We ran r²SCAN+DMFT at 600 K with a fixed double counting on As2BaTi2 (I4/mmm, #139) (double counting: fixed, bands: r2scan, kelvin: 600) and found that its magnetic-ion contribution to the states at the poorer edge of the DMFT gap (0 if there is no gap or a wide band sets it) is 0.00 %.
When Tl3AsS3 (R3m) is calculated with r²SCAN+rVV10 and r²SCAN, the average LO phonon energy is 19 meV.